tetragonal CaCo2Ga4Mg2Sr [#123]
functional: HISS
remark: another spin order may be lower
net magnetic moment: 2.26 μB per formula unit

BeGa2O4 [Fd-3m]
functional: r2SCAN meta-GGA
magnetic moment: 0.00 μB/formula unit